Calculations on CdHf₂N₃ (R3̄m) with r²SCAN+rVV10 yield a volume of the unit cell (hexagonal axes, Z = 3) of 253.4 Å³.

Calculations on Co₃Ni₄ (I4/mmm) with DFT (r2SCAN) yield a cell volume V (14 atoms) of 148.3 Å³.

Calculations on Nb₂Mo₄PdHg₅C₄ (P3̄m1) with DFT (r2SCAN) yield a cell volume V of 483.8 Å³ and a number of formula units Z of 2.

With DFT (r2SCAN), we obtain for MnCr₂O₆ (P4₂/mnm) a unit cell volume of 168.3 Å³, a number of formula units Z of 2 and a volume per atom of 9.350 Å³.